crystal	space group	functional	result
monoclinic ordered Hf0.5Ti0.5NBr	P2/m	HSE06+D3(BJ)	volume of the conventional unit cell 199.3 Å³; number of atoms in the cell 12; volume per atom 16.61 Å³
tetragonal MgS3Zn2	P-4m2	BEEF-vdW	unit-cell volume 256.4 Å³; number of atoms in the cell 12; volume per atom 21.37 Å³
cubic HfN4Sc3	Pm-3m	PBEsol	unit cell volume 89.22 Å³; number of atoms in the cell 8
tetragonal Ag2Y	I4/mmm	revTPSS	cell volume V 124.1 Å³; number of atoms in the cell 6
LiGdZn14Ge16As24P8	P1	r2SCAN	unit cell volume (64 atoms) 1413 Å³; volume per atom 22.08 Å³
monoclinic C6Hf3Nb2Ta	C2/m	PBEsol	volume of the unit cell 277.2 Å³; number of formula units Z 2; volume per atom 11.55 Å³
ScHf2S6	R-3m	r2SCAN	unit cell volume (hexagonal axes) 626.4 Å³; number of atoms in the cell 27
triclinic MgO7P2V	P-1	r2SCAN+U	unit cell volume (22 atoms) 240.5 Å³
tetragonal La5NSe4	I4/m	r2SCAN	volume of the unit cell (20 atoms) 529.2 Å³
monoclinic BaO6V2	C2/m	PET-OMAD-S (machine-learned potential)	conventional cell volume (Z = 2) 322.9 Å³
Fe2AlSi2	Pcca	r2SCAN	unit cell volume 244.2 Å³; number of atoms in the cell 20; volume per atom 12.21 Å³
orthorhombic Ba2MgP2	Cmc21	r2SCAN+rVV10	cell volume V (Z = 4) 604.2 Å³; volume per atom 30.21 Å³
Ho4Mn3B6	R-3m	PBE	unit cell volume (hexagonal axes, Z = 3) 518.7 Å³
Se	P3121	LDA	cell volume V (3 atoms) 68.31 Å³
tetragonal Al2Ga2Lu	I4/mmm	r2SCAN-L	volume of the conventional unit cell 182.6 Å³; number of atoms in the cell 10
trigonal MoSe3TeZr	P3m1	r2SCAN+rVV10	conventional cell volume (6 atoms) 145.3 Å³